Q: What does r²SCAN+D3(BJ) give for CdI2-type nickel dioxide?
A: The hole conductivity effective mass (directional harmonic mean) is 3.393 m₀.